Computed values

When P6/mmm TiB₂(101̄2) on an Immm Na₂PtO₂(010) substrate, lattice match 3 is calculated with r2SCAN+rVV10, the shortest distance across is 1.95 Å and the interface dipole is 0.931 eV.
When Pmmn Cu3Al(100) on C2/m ZnV2O6(001) is calculated with r2SCAN+rVV10, the shortest distance across is 1.82 Å and the interface dipole is 0.21 eV.
When Pbcn W₂C(101) on a R3̄m LaSb₅O₁₂(101̄1) substrate is calculated with r2SCAN+rVV10, the shortest distance across is 1.92 Å and the interface dipole is -0.748 eV.
When Im3̄m Mo(110) on an I4̄2d AgAlTe₂(101) substrate, lattice match 2 is calculated with r2SCAN+rVV10, the shortest distance across is 2.59 Å and the interface dipole is -0.272 eV.
We ran r2SCAN+rVV10 on P-6m2 ZrTe(10-10) on Fm-3m MgO(100) and found that its shortest distance across is 3.35 Å and its interface dipole is 0.28 eV.
When Fd-3m LaPt2(110) on Fd-3m MgSc2S4(110) is calculated with r2SCAN+rVV10, the shortest distance across is 2.66 Å and the interface dipole is -1.79 eV.
When P6₃/mmc NiAs(101̄0) on an Ia3̄ In₂O₃(110) substrate is calculated with r2SCAN+rVV10, the shortest distance across is 1.84 Å and the interface dipole is 0.99 eV.
We ran r2SCAN+rVV10 on P4̄3m Cu₃NbSe₄(100) on a Fd3̄m Ge(100) substrate and found that its shortest distance across is 2.42 Å.
When Fd3̄m ZrW₂(100) on a Pbcn Rh₂O₃(100) substrate is calculated with r2SCAN+rVV10, the shortest distance across is 2.01 Å and the interface dipole is -0.574 eV.
When Fm3̄m Ag(100) on an I4̄2m Cu₂CdGeTe₄(001) substrate is calculated with r2SCAN+rVV10, the shortest distance across is 2.64 Å and the interface dipole is -0.159 eV.
When R-3m PtCoO2(0001) on Cmc21 Si2N2O(010), fit 3 is calculated with r2SCAN+rVV10, the shortest distance across is 2.02 Å and the interface dipole is -0.406 eV.
We ran r2SCAN+rVV10 on Fm3̄m Pt(100) on an I4₁/amd ZrSiO₄(110) substrate and found that its shortest distance across is 2.08 Å and its interface dipole is 0.730 eV.
When Pm3̄m TiTc(110) on a F4̄3m GaSb(110) substrate is calculated with r2SCAN+rVV10, the shortest distance across is 2.50 Å and the interface dipole is 0.35 eV.
When P6₃/mmc Pr(0001) on an I4₁/a CaZnF₄(112) substrate is calculated with r2SCAN+rVV10, the shortest distance across is 2.48 Å and the interface dipole is 0.31 eV.
We ran r2SCAN+rVV10 on Cmcm Pd₃S(001) on a P6₃mc AlN(112̄0) substrate and found that its shortest distance across is 2.12 Å.
When Fm3̄m VH₂(111) on a F4̄3m GaAs(111)B substrate is calculated with r2SCAN+rVV10, the shortest distance across is 2.15 Å and the interface dipole is -1.16 eV.
When I4/mcm CoSn2(100) on Cmc21 SrBi2Ta2O9(110) is calculated with r2SCAN+rVV10, the shortest distance across is 2.05 Å and the interface dipole is 0.58 eV.
When Im3̄m Nb(111) on a P6₃/mmc InSe(0001) substrate is calculated with r2SCAN+rVV10, the shortest distance across is 2.54 Å and the interface dipole is -1.29 eV.
When Pnma Co₂Si(001) on a P6₃/mmc CuAlO₂(112̄0) substrate is calculated with r2SCAN+rVV10, the shortest distance across is 1.93 Å and the interface dipole is 0.69 eV.
We ran r2SCAN+rVV10 on Im3̄m Ta(110) on a Pn3̄m Ag₂O(110) substrate and found that its shortest distance across is 1.96 Å and its interface dipole is 0.977 eV.
When Pnma SrTa₂O₆(100) on a P3₂21 SiO₂(101̄0) substrate is calculated with r2SCAN+rVV10, the shortest distance across is 1.62 Å.
We ran r2SCAN+rVV10 on Fd-3m Si(111) on R-3m YOF(0001) and found that its shortest distance across is 3.33 Å.
We ran r2SCAN+rVV10 on P6₃/mmc Ru(101̄0) on a Pnma MgB₄(001) substrate and found that its shortest distance across is 2.17 Å and its interface dipole is 0.183 eV.
We ran r2SCAN+rVV10 on Pm3̄m YZn(110) on a Pnma SrCO₃(101) substrate and found that its shortest distance across is 2.44 Å and its interface dipole is 2.04 eV.